Simulation summary

crystal	theory	remark	vibrational contribution to the entropy at 300 K [k_B per atom]	ZPVE [meV atom⁻¹]
a-AlSiBaO$_{x}$ (Al:Si:Ba = 58:35:7)	r2SCAN+rVV10	a learned potential made the glass	1.78	93.7
a-Co–Nb–P (71 at.% Co, 12 at.% Nb and 17 at.% P)	r2SCAN	a learned potential made the glass	3.48	39.0
a-ZrAlTiSiO$_{x}$ (Zr:Al:Ti:Si = 35:27:21:17)	r2SCAN+rVV10	a learned potential made the glass	1.95	81.7
amorphous Al70Nb24La6 oxide	r2SCAN+rVV10	a learned potential made the glass	1.86	83.7
amorphous Zn54Ga29Al17 oxide	r2SCAN+rVV10	a learned potential made the glass	2.48	68.2
amorphous Si47B25Zn16La12 oxide	r2SCAN+rVV10	a learned potential made the glass	2.01	98.6
amorphous Ti63Hf37 oxide	r2SCAN+rVV10	a learned potential made the glass	2.19	72.5
a-Fe–Co–B (44 at.% Fe, 24 at.% Co and 32 at.% B)	r2SCAN	a learned potential made the glass	2.65	57.2